Crystal & Symmetry & Theory & Remark & Result \\
\hline
RaFeIO6 & No. 149 & r2SCAN & - & Weiss temperature -59 K \\
Li2HgGeTe4 & I-42m & r2SCAN & doubtful & average electron effective mass 0.12 m₀ \\